MACE-MPA-0 (machine-learned potential) run on SrBaZr2O6 [Pmm2] finished: unit-cell volume = 151.4 Å³, number of formula units Z = 1
RPBE run on RbLaZr2O6 [P4/mmm, no. 123] finished: unit-cell volume = 148.2 Å³, number of atoms in the cell = 10, volume per atom = 14.81 Å³
optB88-vdW run on silver(I) cyanide [P6mm, no. 183] finished: unit-cell volume (3 atoms) = 51.57 Å³
HSE06 run on V2MoO8 [C2/m, no. 12] finished: unit-cell volume = 271.3 Å³, number of atoms in the cell = 22, volume per atom = 12.33 Å³
PBEsol run on HfTa5C6 [C2/m, no. 12] finished: unit-cell volume = 266.6 Å³, number of atoms in the cell = 24
PBE run on Lu6FeSb2 [P-62m] finished: unit-cell volume = 226.0 Å³, number of formula units Z = 1
SevenNet-0 (machine-learned potential) run on YMn3In9 [C2/m, no. 12] finished: unit-cell volume (Z = 2) = 581.8 Å³
PET-OMat-S (machine-learned potential) run on B19 VPt [Pmma, no. 51] finished: unit-cell volume = 57.07 Å³, number of formula units Z = 2
PBEsol run on zinc-blende InP [F-43m] finished: unit-cell volume = 202.2 Å³, number of formula units Z = 4, volume per atom = 25.28 Å³
LDA run on Ca2HgGe [I4/mmm, no. 139] finished: unit-cell volume (8 atoms) = 186.5 Å³, volume per atom = 23.31 Å³
r²SCAN run on Ti2Sn3 [Cmce] finished: unit-cell volume (40 atoms) = 837.6 Å³
r²SCAN+rVV10 run on caesium silver indium chloride double perovskite [Fm-3m, no. 225] finished: unit-cell volume (40 atoms) = 1132 Å³